[the RPA on formation and cohesion (on r2SCAN's orbitals)] Ce-Ru-Tl compound Ce2Ru2Tl (Cmmm): formation energy by the RPA = -0.314 eV per atom